Q: What does r²SCAN+rVV10 shifted to the HSE06 gap give for Rb2PbSnBr6 (P21/c)?
A: The long-wavelength refractive index is 2.11, the optical dielectric constant is 4.45, the refractive index at 589 nm is 2.32, the static electronic birefringence is 0.041, the Δn(589 nm) is 0.030 and the direct absorption onset at α = 1 μm⁻¹ is 2.34 eV.

Q: What does HSE06 give for C11H9Cl2N3O5 (P-1)?
A: The theoretical band-gap energy is 3.5 eV.

Q: What does HSE06+SOC give for electrons in Al<sub>2</sub>HfO<sub>5</sub> (Cmcm)?
A: The thermoelectric power at 900 K and a carrier density of 1e+18 cm⁻³ is -652 uV/K, the thermoelectric power at 900 K and a carrier density of 1e+19 cm⁻³ is -456 uV/K, the thermoelectric power at 900 K and a carrier density of 1e+20 cm⁻³ is -275 uV/K and the thermoelectric power at 900 K and a carrier density of 1e+21 cm⁻³ is -129 uV/K.

Task: estimate the HSE06 result for La<sub>4</sub>RuNi<sub>3</sub> (Pmm2) (remark: doubtful: it relaxed to a cell whose proportions differ from the given one's by over 8%).
Answer: atomic volume 23 Å³/atom

Task: estimate the HSE06 result for Ti<sub>3</sub>S<sub>4</sub> (Cmmm).
Answer: largest absolute integrated magnetization in any Ti atomic sphere 0.91 μB

Q: What does r²SCAN+rVV10 give for Mn<sub>2</sub>CrS<sub>6</sub> (C2/m)?
A: The principal component of the electric field gradient at the manganese site is 0.12 ×10²¹ V/m², the EFG asymmetry parameter η at the Mn site is 0.43, the absolute value of the nuclear quadrupole coupling constant of manganese is 0.942 MHz, the maximum manganese nuclear quadrupole resonance (NQR) frequency is 0.273 MHz, the principal component of the electric field gradient at the chromium site is -0.40 ×10²¹ V/m² and the EFG asymmetry parameter η at the Cr site is 0.67.

Task: estimate the r²SCAN+rVV10 with HSE06 band edges result for interstitial Se in Mg4TeSe3 (R3m) (in the growth that favours it most) (remark: further charges may be stable).
Answer: ΔE<sub>f</sub>(q = 0) with the Fermi energy at the VBM 2.19 eV, ΔE<sub>f</sub>(q = -1) with the Fermi energy at the VBM 4.18 eV and ΔE<sub>f</sub>(q = -2) with the Fermi energy at the VBM 6.23 eV

Q: What does r²SCAN+U give for CsNaMnAs<sub>2</sub>O<sub>6</sub> (Pc)?
A: The E<sub>f</sub> is -1.7 eV per atom.

Task: estimate the r²SCAN result for SrZrGe<sub>2</sub>O<sub>7</sub> (C2) (at 600 kelvin).
Answer: phonon frequency below which 50% of the heat is carried 91 cm-1 and phonon frequency below which 90% of the heat is carried 330 cm-1

Task: estimate the r²SCAN+rVV10 with HSE06 band edges result for the hexagonal Pt<sub>2</sub>Ge(11-21)/rhombohedral CaPdF<sub>6</sub>(01-12) interface (remark: this method failed a lab check: a barrier's change between two metals on one substrate).
Answer: Φ<sub>Bn</sub> 1.28 eV and Φ<sub>Bp</sub> 3.16 eV

Q: What does r²SCAN give for MgIn (Pmma)?
A: The absolute value of the nuclear quadrupole coupling constant of indium is 57.8 MHz and the maximum indium nuclear quadrupole resonance (NQR) frequency is 9.64 MHz.

Q: What does r²SCAN+rVV10 give for Cs<sub>2</sub>Nd<sub>2</sub>PaSe<sub>6</sub> (C2/m)?
A: The effective mass of electrons at an angle of 18° to the normal of the (100) plane is 1.1 m_0, the electron effective mass along [010] is 1.3 m_0 and the effective electron mass at 18° to the c direction is 1.8 m_0.

Q: What does MACE-MPA-0+D3(BJ) (machine-learned potential) give for LaAuO (P4/nmm)?
A: The atomic volume is 20 Å³/atom.

Task: estimate the r²SCAN result for carbon at an interstitial site in melt-quenched amorphous SrTiO<sub>3</sub> (site average, E<sub>F</sub> − E<sub>V</sub> = 0, C reference: graphite) (remark: the same calculation in HSE06 failed its lab check; a learned potential made the glass).
Answer: E<sub>form</sub> for charge state -2 9.63 eV, E<sub>form</sub> for charge state -3 13.35 eV and E<sub>form</sub> for charge state -4 16.83 eV

Q: What does the RPA on a second structure type (on r²SCAN's orbitals) give for ThRhSb (F-43m)?
A: The relative energy ΔE of the PbFCl structure type (RPA) is 205 meV atom⁻¹ and the absolute energy difference with respect to the PbFCl-type polymorph in the random-phase approximation is 205 meV atom⁻¹.

Q: What does r²SCAN+rVV10 give for Ba2YSb2 (Ibam)?
A: The C44 is 11.7 GPa, the C55 is 16.9 GPa and the C66 is 7.8 GPa.

Q: What does optB86b-vdW give for Ge<sub>2</sub>Te<sub>5</sub> (R-3m)?
A: The D<sub>calc</sub> is 6.30 g cm⁻³, the E<sub>compound</sub> − E<sub>competing</sub> phases is 34 meV atom⁻¹ and the DOS(E<sub>F</sub>) is 0.12 per eV per atom.

Task: estimate the r²SCAN+rVV10 result for Ca<sub>2</sub>La<sub>3</sub>Sb<sub>3</sub> (P6<sub>3</sub>/mcm).
Answer: density of electronic states at ε<sub>F</sub> 0.39 per eV per atom

Q: What does r²SCAN+rVV10 shifted to the HSE06 gap give for Ba<sub>3</sub>SnP<sub>3</sub> (P2<sub>1</sub>/c)?
A: The refractive index n at 37° from [100] (λ = 589 nm) is 2.58, the RI at 589 nm (along b) is 3.58 and the refractive index at 589 nm at 13° to the c axis is 3.87.

Task: estimate the HISS result for ZrTi<sub>2</sub>CuIn<sub>2</sub> (I4/mmm).
Answer: atomic volume 18 Å³/atom

Task: estimate the r²SCAN result for TaFe5Al4 (P4/mmm).
Answer: average atomic basin volume of tantalum from Bader analysis 13.9 Å3, average atomic basin volume of iron from Bader analysis 16.9 Å3 and average atomic basin volume of aluminum from Bader analysis 7.3 Å3

Task: estimate the SCAN+rVV10 result for Tl2AsF5 (I4mm).
Answer: hole effective mass (harmonic mean over directions) 3.465 m_0

Task: estimate the MACE-MPA-0 (machine-learned potential) result for Hf<sub>3</sub>Al (Pmmn).
Answer: K<sub>0</sub> 113 GPa

Q: What does PBEsol give for CoNi3Se4 (P-43m)?
A: The v<sub>L</sub> (polycrystal) is 3.459 km/s, the aggregate shear-wave velocity V<sub>S</sub> is 1.784 km/s and the Debye characteristic temperature from elastic data is 228.2 K.

Task: estimate the linear response in r²SCAN result for beta1-Cu3Al (Fm-3m).
Answer: λ 0.30

Task: estimate the r²SCAN result for WMn (Pm-3m).
Answer: modulus of rigidity 60 GPa and modulus of elasticity 163 GPa

Task: estimate the r²SCAN+SOC result for 4H-ZnSe (P63mc).
Answer: σ<sub>a</sub>/τ (undoped, 900 K) 7.1e-05 ×10¹⁸ per Ω m s and intrinsic σ/τ along c at 900 K 7.4e-05 ×10¹⁸ per Ω m s

Q: What does PBEsol give for TiPtPd<sub>2</sub> (P4/mmm) (remark: without LO-TO splitting)?
A: The top zone-centre optical mode is 216 cm-1.

Q: What does r²SCAN+rVV10 give for Cu<sub>2</sub>IBr<sub>3</sub> (Pm)?
A: The E_above_hull is 9 meV atom⁻¹, the atomisation energy per atom is 2.71 eV per atom, the D<sub>calc</sub> is 5.12 g cm⁻³ and the DFT+SOC formation energy is -0.346 eV per atom.

Q: What does the RPA on formation and cohesion (on r²SCAN's orbitals) give for ZrPt<sub>3</sub> (R-3m) (remark: from hcp Zr)?
A: The RPA energy of formation ΔE<sub>f</sub> is -1.10 eV per atom.
As measured, ZrPt3 (P63/mmc) has a formation enthalpy of -552 kJ/mol (298 K).

Task: estimate the r²SCAN+SOC result for Y<sub>2</sub>MnCo<sub>2</sub> (Immm).
Answer: m<sub>L</sub>(Co) with spins along the c direction 0.063 μB and orbital magnetic moment of cobalt with spins along the a axis 0.055 μB

Task: estimate the HSE06 result for C14H21NO (P21).
Answer: theoretical minimum vertical gap between the valence and conduction bands 3.82 eV and theoretical E<sub>g</sub> (with SOC) 3.82 eV